PtZn2 in Cmcm was studied in r2SCAN meta-GGA, where its 5d-projected local density of states at the Fermi level per eV per platinum atom equals 0.15 and its 3d-projected local density of states at the Fermi level per eV per zinc atom equals 0.006.
Within r2SCAN meta-GGA, Al8Cu4Sr in I4/mmm is found to have a 4d-projected local density of states at the Fermi level per eV per strontium atom of 0.30, a 3d-projected local density of states at the Fermi level per eV per copper atom of 0.062 and a 3p-projected local density of states at the Fermi level per eV per aluminum atom of 0.17.
Within r2SCAN meta-GGA, La2Pd5Sn2 in P4/mmm is found to have a 5d-projected local density of states at the Fermi level per eV per lanthanum atom of 0.64, a 4f-projected local density of states at the Fermi level per eV per lanthanum atom of 0.060, a 4d-projected local density of states at the Fermi level per eV per palladium atom of 0.19, a 5s-projected local density of states at the Fermi level per eV per tin atom of 0.032 and a 5p-projected local density of states at the Fermi level per eV per tin atom of 0.53.
BaMgSi in P4/nmm was studied in r2SCAN meta-GGA, where its 5d-projected local density of states at the Fermi level per eV per barium atom equals 0.080 and its 3p-projected local density of states at the Fermi level per eV per silicon atom equals 0.15.
GaIr4Y4 in C2/m was studied in r2SCAN meta-GGA, where its 4d-projected local density of states at the Fermi level per eV per yttrium atom equals 0.53, its 5d-projected local density of states at the Fermi level per eV per iridium atom equals 0.35, its 4s-projected local density of states at the Fermi level per eV per gallium atom equals 0.058 and its 4p-projected local density of states at the Fermi level per eV per gallium atom equals 0.30.
Within r2SCAN meta-GGA, MgPt2 in I4_1/amd is found to have a 5d-projected local density of states at the Fermi level per eV per platinum atom of 0.36.
Ir2RhY3 in Cmmm was studied in r2SCAN meta-GGA, where its 4d-projected local density of states at the Fermi level per eV per yttrium atom equals 0.17, its 4d-projected local density of states at the Fermi level per eV per rhodium atom equals 0.43 and its 5d-projected local density of states at the Fermi level per eV per iridium atom equals 0.35.
Ta3FeN in Cmcm was studied in r2SCAN meta-GGA, where its 5d-projected local density of states at the Fermi level per eV per tantalum atom equals 0.57, its 3d-projected local density of states at the Fermi level per eV per iron atom equals 0.79 and its 2p-projected local density of states at the Fermi level per eV per nitrogen atom equals 0.051.
Within r2SCAN meta-GGA, Au2InSn in Pm is found to have a 5d-projected local density of states at the Fermi level per eV per gold atom of 0.075, a 5s-projected local density of states at the Fermi level per eV per indium atom of 0.11, a 5p-projected local density of states at the Fermi level per eV per indium atom of 0.31, a 5s-projected local density of states at the Fermi level per eV per tin atom of 0.084 and a 5p-projected local density of states at the Fermi level per eV per tin atom of 0.48.
Within r2SCAN meta-GGA, Ac2MnN4 in P2_1/m is found to have a 3d-projected local density of states at the Fermi level per eV per manganese atom of 1.03, a 6d-projected local density of states at the Fermi level per eV per actinium atom of 0.12, a 5f-projected local density of states at the Fermi level per eV per actinium atom of 0.048 and a 2p-projected local density of states at the Fermi level per eV per nitrogen atom of 0.25.
AuMg4Sr in Pmma was studied in r2SCAN meta-GGA, where its 4d-projected local density of states at the Fermi level per eV per strontium atom equals 0.86 and its 5d-projected local density of states at the Fermi level per eV per gold atom equals 0.038.
Within r2SCAN meta-GGA, Al11Mg17Pt in Cm is found to have a 5d-projected local density of states at the Fermi level per eV per platinum atom of 0.20 and a 3p-projected local density of states at the Fermi level per eV per aluminum atom of 0.32.